Calculated properties

With DFT (r2SCAN), we obtain for Ba3Mg4Zn2Sb6 (P31m) a V/N of 31.4 Å³/atom. With DFT (r2SCAN), we obtain for Ba2PtRhO6 (No. 12) a net μ_spin (SOC) of 0.95 μB per formula unit. Calculations on C on O's site next to In on Hf's site in monoclinic HfO2 (P21/c) with DFT (r2SCAN) yield a lowest energy found at a separation of 3.84 Å relative to the nearest-neighbor pair (charge state -3) of 0.09 eV, a lowest energy found at a separation of 4.02 Å relative to the nearest-neighbor pair (charge state -3) of 0.17 eV, a lowest energy found at a separation of 4.24 Å relative to the nearest-neighbor pair (charge state -3) of 0.10 eV, a lowest energy found at a separation of 4.36 Å relative to the nearest-neighbor pair (charge state -3) of 0.08 eV, a lowest energy found at a separation of 4.45 Å relative to the nearest-neighbor pair (charge state -3) of 0.13 eV and a lowest energy found at a separation of 4.49 Å relative to the nearest-neighbor pair (charge state -3) of 0.23 eV. With derived from the RPA on the spins' coupling (on r2SCAN+U's orbitals), we obtain for Gd3CuO6 (No. 36) a RPA energy of the ferromagnetic state relative to the most stable antiparallel order of 8.6 meV per magnetic atom. Calculations on FePdB2 (No. 74) with DFT-PBEsol yield a V/N of 8.9 Å³/atom. With DFT (r2SCAN), we obtain for CoPd3Cu (No. 12) a logarithmic volume derivative of the magnetic moment of -0.06 and a bulk modulus −V(∂P/∂V) of 172 GPa. With DFT (r2SCAN), we obtain for a disordered solid solution of Ti3Al0.5Si0.5C2 (No. 194) a V/N of 12.3 Å³/atom. With DFT (r2SCAN), we obtain for Sc2Ni12P7 (No. 174) a closest Ni–P contact distance of 2.14 Å and a closest Sc–P contact distance of 2.77 Å. With DFT (r2SCAN), we obtain for β-AgVO3 (No. 8) (T = 300 K) a phonon thermal conductivity of 1.4 W/(m·K), an isotopically pure lattice thermal conductivity of 1.4 W/(m·K), a phonon thermal conductivity for a grain size of 100 nm of 1.3 W/(m·K), a phononic thermal diffusivity of 0.53 mm²/s, a C_V of 2.58 MJ/(m³ K) and a C_v-weighted anharmonic phonon linewidth as % of frequency of 7.3. Calculations on kalsilite (KAlSiO4) (No. 173) with DFT (r2SCAN) yield an electron effective mass for density of states calculations of 0.50 m0, an effective density of states in the conduction band at 300 K of 8.9e+18 per cm³, a CB1–CB2 separation of 1.90 eV, a hole mass of 3.0 m0, a valence band DOS mass of 5.1 m0 and an effective density of states in the valence band at 300 K of 2.9e+20 per cm³. With r2SCAN+rVV10, we obtain for a film of tetragonal TiAl3(112) on orthorhombic PtO2(010) (remark: this method failed a lab check: work of separation) a work of separation per unit area of 8.00 J/m². With DFT (r2SCAN), we obtain for LaEuPt2 (Amm2) a number of 4f electrons per europium atom in filled states of 6.8, a normalized first moment of the occupied Eu 4f projected density of states about E_F of -0.35 eV, a number of 5d electrons per platinum atom in filled states of 9.0 and a normalized first moment of the occupied Pt 5d projected density of states about E_F of -3.23 eV. With r2SCAN+rVV10, we obtain for La3MgGaSe7 (No. 173) a K/G of 2.02, a longitudinal wave velocity of 3.90 km s⁻¹, a transverse acoustic velocity of 2.13 km s⁻¹, a v_m of 2.38 km s⁻¹, a θ_Debye of 239 K and a theoretical minimum κ_L of 0.52 W/(m·K). Calculations on Zn3BeSe4 (No. 121) with hybrid DFT (HSE06) yield a calculated energy band gap of 2.91 eV. With r2SCAN+rVV10, we obtain for Rb2TcBr5F (No. 107) an average on-site plus induced spin moment μ_s per Tc of 3 μ_B. With r2SCAN+U, we obtain for K3Sr2NpO6 (C2/m) a number of 2p electrons per oxygen atom in filled states of 5.0 and a VBM-referenced center of mass of the occupied O 2p partial DOS of -2.60 eV.